Formula & Space group & System & Functional & Remark & Result \\
\hline
ordered Al$_2$CSe$_{0.5}$S$_{0.5}$ & No. 82 & 300 K & r2SCAN & - & lattice thermal conductivity (a) 33 W/(m K); lattice thermal conductivity (b) 33 W/(m K); lattice thermal conductivity (c) 35 W/(m K) \\
CdIn$_4$Sb$_4$Se & No. 160 & 600 K & r2SCAN+rVV10 & - & lattice thermal conductivity (a) 2.8 W/(m K); lattice thermal conductivity (b) 2.8 W/(m K); lattice thermal conductivity (c) 2.6 W/(m K) \\
LuBiO$_4$ & No. 15 & 300 K & r2SCAN & - & lattice thermal conductivity (a) 4.7 W/(m K); lattice thermal conductivity (b) 2.9 W/(m K); lattice thermal conductivity (c) 4.2 W/(m K) \\
AgAu$_2$O$_4$ & No. 88 & 300 K & r2SCAN & - & lattice thermal conductivity (a) 15 W/(m K); lattice thermal conductivity (b) 15 W/(m K); lattice thermal conductivity (c) 16 W/(m K) \\
BaSbF$_7$ & No. 2 & 300 K & r2SCAN & - & lattice thermal conductivity 0.70 W/(m K); isotopically pure lattice thermal conductivity 0.70 W/(m K); lattice thermal conductivity in 100 nm grains 0.67 W/(m K); lattice thermal diffusivity 0.30 mm²/s; isochoric heat capacity 2.33 MJ/(m³ K); heat capacity weighted anharmonic linewidth percent of frequency 5.6 \\
Sr$_2$YbTaO$_6$ & No. 14 & 600 K & r2SCAN & - & lattice thermal conductivity (a) 2.0 W/(m K); lattice thermal conductivity (b) 2.0 W/(m K); lattice thermal conductivity (c) 2.1 W/(m K) \\
ZnBe$_3$O$_4$ & No. 121 & 300 K & r2SCAN & - & lattice thermal conductivity 40 W/(m K); isotopically pure lattice thermal conductivity 42 W/(m K); lattice thermal conductivity in 100 nm grains 19 W/(m K); lattice thermal diffusivity 13 mm²/s; isochoric heat capacity 3.12 MJ/(m³ K); heat capacity weighted anharmonic linewidth percent of frequency 0.55 \\
CrMoS$_4$ & No. 187 & 600 K & r2SCAN+rVV10 & - & lattice thermal conductivity (a) 37 W/(m K); lattice thermal conductivity (b) 37 W/(m K); lattice thermal conductivity (c) 1.1 W/(m K) \\
B2 VRu & Pm-3m & at 600 K & r2SCAN & metallic, and in good metals electrons carry most of the heat; the lattice part leaves out scattering by electrons, so may be too high & lattice thermal conductivity 7.5 W/(m K); isotopically pure lattice thermal conductivity 7.6 W/(m K); lattice thermal conductivity in 100 nm grains 6.6 W/(m K); lattice thermal diffusivity 2.5 mm²/s; isochoric heat capacity 3.03 MJ/(m³ K); heat capacity weighted anharmonic linewidth percent of frequency 2.5 \\
Sr$_2$Zn$_2$O$_2$SeS & No. 156 & 300 K & r2SCAN & - & lattice thermal conductivity 4.5 W/(m K); isotopically pure lattice thermal conductivity 4.6 W/(m K); lattice thermal conductivity in 100 nm grains 3.2 W/(m K); lattice thermal diffusivity 2.4 mm²/s; isochoric heat capacity 1.86 MJ/(m³ K); heat capacity weighted anharmonic linewidth percent of frequency 1.8 \\
Hf$_3$Si$_2$ & No. 127 & 600 K & r2SCAN & metallic, and in good metals electrons carry most of the heat; by r2SCAN, their part is 21 W/(m K) at 300 K; the lattice part leaves out scattering by electrons, so may be too high & lattice thermal conductivity (a) 15 W/(m K); lattice thermal conductivity (b) 15 W/(m K); lattice thermal conductivity (c) 16 W/(m K) \\
BSF & No. 11 & 600 K & r2SCAN+rVV10 & - & lattice thermal conductivity 2.9 W/(m K); isotopically pure lattice thermal conductivity 3.0 W/(m K); lattice thermal conductivity in 100 nm grains 2.7 W/(m K); lattice thermal diffusivity 1.2 mm²/s; isochoric heat capacity 2.46 MJ/(m³ K); heat capacity weighted anharmonic linewidth percent of frequency 6.1 \\